According to DFT-r2SCAN, HfZr2Pd2 [#127] has a worst-axis resistivity scaling figure of merit ρ_0 × λ of 22.9 ×10⁻¹⁶ Ω m². At the DFT-r2SCAN level, ScNi5B2 [#71] shows a worst-axis resistivity scaling figure of merit ρ_0 × λ of 16.0 ×10⁻¹⁶ Ω m². At the DFT-r2SCAN level, CaNi2Zn9 [#141] shows a worst-axis resistivity scaling figure of merit ρ_0 × λ of 15.9 ×10⁻¹⁶ Ω m². At the DFT-r2SCAN level, Ag6Sn [R-3m] shows a worst-axis resistivity scaling figure of merit ρ_0 × λ of 12.6 ×10⁻¹⁶ Ω m².